First-principles data

formula & space group & method & Δn (in-plane) \\
\hline
SbSeI & Pmn21 & derived from perturbation theory for the dielectric response (r2SCAN) & 1.609 \\
KAs4O6Br & P6/mmm & derived from perturbation theory for the dielectric response (r2SCAN) & 0.000 \\
LaBr4O2(ClO2) & P-1 & derived from perturbation theory for the dielectric response (r2SCAN) & 0.695 \\
Li3Br3(ClO2)2 & P2 & derived from perturbation theory for the dielectric response (r2SCAN) & 0.413 \\
HfAsNBr2 & P21/m & derived from perturbation theory for the dielectric response (r2SCAN) & 0.266 \\